Ba4SnTe5 (space group I4) by r2SCAN+rVV10 → cell volume V (20 atoms) 829.0 Å³, volume per atom 41.45 Å³
TlHfTeSe (space group P3m1) by r²SCAN → cell volume V (4 atoms) 122.4 Å³